Calculated properties

When YAuGa (C2/m) is calculated with DFT-r2SCAN, the atomic volume is 21 A^3/atom.
We ran DFT-r2SCAN on HfZrFe2Ir2Al2 (P-4m2) and found that its C$_{11}$ is 376 GPa, its C$_{12}$ is 123 GPa, its C$_{13}$ is 133 GPa, its C$_{33}$ is 366 GPa, its C$_{44}$ is 126 GPa and its C$_{66}$ is 117 GPa.
We ran DFT-r2SCAN on SrInRhO4 (P21/c) and found that its theoretical density is 7.08 g/cm3, its decomposition energy (negative if stable) is 18 meV atom⁻¹ and its cohesion energy is 4.90 eV atom⁻¹.
When Ti$_{3}$PdPt$_{2}$ (Cmmm, #65) is calculated with DFT-r2SCAN, the modulus of the Ti atomic spin moment with SO coupling is 0.62 μB.